Calculated properties

Al4C2SO (Pm, no. 6) / GGA-PBEsol / unit cell volume 113.8 Å³ / number of atoms in the cell 8
U2Mo (I4/mmm) / GGA-PBE / unit cell volume (6 atoms) 114.1 Å³ / volume per atom 19.02 Å³
Rb2PtS2 (Immm) / PET-OMAD-S (machine-learned potential) / unit cell volume 256.3 Å³ / number of formula units Z 2 / volume per atom 25.63 Å³
TlCu3O2 (C2/m) / r2SCAN+U / unit cell volume (Z = 8) 772.3 Å³